Computed values

orthorhombic PdAu4 (Immm, No. 71) | BEEF-vdW | unit-cell volume: 179.9 Å³ | number of atoms in the cell: 10 | volume per atom: 17.99 Å³
orthorhombic K4Ag3AuC8 (Fmmm, No. 69) | HSE06 | unit-cell volume (Z = 4): 1676 Å³